DFT results

## NaCaIrH₆ (#129), (001) plane strained biaxially by -0.8%
HSE06+BSE results
refractive index at 589 nm including excitonic effects: 2.132

## Na₃Sr₂NbSe₆ (#12)
r2SCAN+rVV10 results
minimum Nb–Se interatomic distance: 2.61 Å
minimum Na–Se interatomic distance: 2.91 Å
minimum Sr–Se interatomic distance: 3.03 Å

## Co₂RhBi₃ (#193)
r2SCAN+rVV10 results
crystallographic density Dx: 11.66 g cm⁻³
energy relative to competing phases: 246 meV per atom
cohesive energy (E_coh): 3.78 eV atom⁻¹
electronic density of states at the Fermi level N(EF): 0.49 per eV per atom

## Fm-3m Au(110) on Ibam Ba2ZnSb2(010), fit 2
r2SCAN+rVV10 with HSE06 band edges results
remark: this method failed a lab check: a barrier's change between two metals on one substrate
electron injection barrier: 0.332 eV
hole injection barrier: 0.283 eV